crystal & symmetry & system & theory & result \\
\hline
WCo2Al & Fm-3m & - & TM & net magnetic moment 0.72 μB/atom \\
Zn2SnSiAs4 & I-4 & (001) surface, ending in half a plane of As over ZnSn, from the bulk band edges & HSE06 & surface electron affinity 3.94 eV \\